Simulation summary

amorphous 55.4TiO2·31.6HfO2·13Ta2O5
functional: r²SCAN+rVV10
remark: a learned potential made the glass
Cahill-Pohl minimum thermal conductivity at 300 K: 0.98 W/(m K)
Cahill-Pohl minimum thermal conductivity at high temperature: 1.1 W/(m K)
longitudinal speed of sound: 5.10 km/s
transverse speed of sound: 2.69 km/s

Y4Ir2Cu (R-3m)
functional: r2SCAN
reflectance (450 nm): 41 %
reflectance (550 nm): 44 %
reflectance (633 nm): 53 %
reflectance (650 nm): 53 %